DFT results

We ran r²SCAN on AlLu3O6 in #36 and found that its bulk over shear modulus is 2.16, its longitudinal sound speed is 5.54 km/s, its transverse sound speed is 2.96 km/s, its mean sound speed is 3.31 km/s, its Debye temperature is 427 K and its minimum lattice thermal conductivity is 1.2 W/(m K).
When Cu8Ge3 in #12 is calculated with r²SCAN (remark: metallic, and in good metals electrons carry most of the heat), the bulk over shear modulus is 3.41, the longitudinal sound speed is 4.66 km/s, the transverse sound speed is 2.14 km/s, the mean sound speed is 2.41 km/s, the Debye temperature is 309 K and the minimum lattice thermal conductivity is 0.92 W/(m K).
When CdCrF6 in #148 is calculated with r²SCAN+U, the bulk over shear modulus is 1.34, the longitudinal sound speed is 3.30 km/s, the transverse sound speed is 2.02 km/s, the mean sound speed is 2.23 km/s, the Debye temperature is 280 K and the minimum lattice thermal conductivity is 0.73 W/(m K).
When AsRhTe in #198 is calculated with r²SCAN, the bulk over shear modulus is 1.53, the longitudinal sound speed is 5.33 km/s, the transverse sound speed is 3.15 km/s, the mean sound speed is 3.49 km/s, the Debye temperature is 383 K and the minimum lattice thermal conductivity is 0.88 W/(m K).
We ran r²SCAN on Cs3HO8S2 in #12 and found that its bulk over shear modulus is 2.19, its longitudinal sound speed is 3.10 km/s, its transverse sound speed is 1.65 km/s, its mean sound speed is 1.84 km/s, its Debye temperature is 209 K and its minimum lattice thermal conductivity is 0.52 W/(m K).
We ran r²SCAN on VCo4Ge2 in R-3m (remark: metallic, and in good metals electrons carry most of the heat) and found that its bulk over shear modulus is 2.32, its longitudinal sound speed is 5.64 km/s, its transverse sound speed is 2.95 km/s, its mean sound speed is 3.30 km/s, its Debye temperature is 423 K and its minimum lattice thermal conductivity is 1.2 W/(m K).
When YMgRh2 in P4/mmm is calculated with r²SCAN (remark: metallic, and in good metals electrons carry most of the heat), the bulk over shear modulus is 2.32, the longitudinal sound speed is 4.96 km/s, the transverse sound speed is 2.59 km/s, the mean sound speed is 2.90 km/s, the Debye temperature is 334 K and the minimum lattice thermal conductivity is 0.84 W/(m K).
We ran r²SCAN+rVV10 on AgCdCsTe2 in #119 and found that its bulk over shear modulus is 2.64, its longitudinal sound speed is 2.51 km/s, its transverse sound speed is 1.26 km/s, its mean sound speed is 1.41 km/s, its Debye temperature is 131 K and its minimum lattice thermal conductivity is 0.27 W/(m K).
We ran r²SCAN on La3Mg2Sc in #123 (remark: metallic, and in good metals electrons carry most of the heat) and found that its bulk over shear modulus is 1.85, its longitudinal sound speed is 3.65 km/s, its transverse sound speed is 2.04 km/s, its mean sound speed is 2.27 km/s, its Debye temperature is 214 K and its minimum lattice thermal conductivity is 0.43 W/(m K).
We ran r²SCAN+rVV10 on BaBi2In in #15 (remark: metallic, and in good metals electrons carry most of the heat) and found that its bulk over shear modulus is 2.42, its longitudinal sound speed is 2.48 km/s, its transverse sound speed is 1.28 km/s, its mean sound speed is 1.43 km/s, its Debye temperature is 130 K and its minimum lattice thermal conductivity is 0.26 W/(m K).
We ran r²SCAN+rVV10 on Al2Cl8Mg in #15 and found that its bulk over shear modulus is 1.74, its longitudinal sound speed is 3.12 km/s, its transverse sound speed is 1.78 km/s, its mean sound speed is 1.98 km/s, its Debye temperature is 201 K and its minimum lattice thermal conductivity is 0.43 W/(m K).
We ran r²SCAN on Co2Ge2NSr2 in #12 (remark: metallic, and in good metals electrons carry most of the heat) and found that its bulk over shear modulus is 1.59, its longitudinal sound speed is 4.45 km/s, its transverse sound speed is 2.60 km/s, its mean sound speed is 2.88 km/s, its Debye temperature is 323 K and its minimum lattice thermal conductivity is 0.76 W/(m K).
When Au4In3Sb3 in #156 is calculated with r²SCAN (remark: metallic, and in good metals electrons carry most of the heat), the bulk over shear modulus is 6.55, the longitudinal sound speed is 3.03 km/s, the transverse sound speed is 1.08 km/s, the mean sound speed is 1.23 km/s, the Debye temperature is 126 K and the minimum lattice thermal conductivity is 0.34 W/(m K).
We ran r²SCAN+U on BaYCr2O8 in C2 and found that its bulk over shear modulus is 2.38, its longitudinal sound speed is 4.77 km/s, its transverse sound speed is 2.48 km/s, its mean sound speed is 2.77 km/s, its Debye temperature is 320 K and its minimum lattice thermal conductivity is 0.81 W/(m K).
When NV in #109 is calculated with r²SCAN, the bulk over shear modulus is 1.23, the longitudinal sound speed is 10.8 km/s, the transverse sound speed is 6.75 km/s, the mean sound speed is 7.44 km/s, the Debye temperature is 1087 K and the minimum lattice thermal conductivity is 3.3 W/(m K). When NV (NaCl type, Fm-3m) is measured, the Debye temperature is 527 K (298 K, diffraction, X-ray Debye-Waller factors).
We ran r²SCAN on Ag2AuSn4 in C2/m (remark: metallic, and in good metals electrons carry most of the heat) and found that its bulk over shear modulus is 3.70, its longitudinal sound speed is 3.23 km/s, its transverse sound speed is 1.44 km/s, its mean sound speed is 1.63 km/s, its Debye temperature is 169 K and its minimum lattice thermal conductivity is 0.42 W/(m K).